We ran PET-OMat-S (machine-learned potential) on orthorhombic NiPtCoMn [Pmmm, No. 47] and found that its bulk elastic modulus is 119 GPa.

When trigonal Al2InN3 [P3m1, No. 156] is calculated with PET-OMAD-S (machine-learned potential), the bulk elastic modulus is 170 GPa.

When cubic Zn4MgTm [F-43m, No. 216] is calculated with r²SCAN, the bulk elastic modulus is 78 GPa.

We ran GGA-PBEsol on trigonal GaB2N2P [P3m1, No. 156] and found that its bulk elastic modulus is 200 GPa.

We ran r²SCAN on orthorhombic Au5Lu4Ca [Cmcm, No. 63] and found that its bulk elastic modulus is 86 GPa.

When tetragonal Cu6LaP2 [P4/mmm, No. 123] is calculated with r²SCAN, the bulk elastic modulus is 114 GPa.

We ran r²SCAN on orthorhombic Pd2ScGe [Pnma, No. 62] and found that its bulk elastic modulus is 140 GPa.

We ran GGA-PBE on tetragonal InTl5Y2 [I4/mmm, No. 139] and found that its bulk elastic modulus is 48 GPa.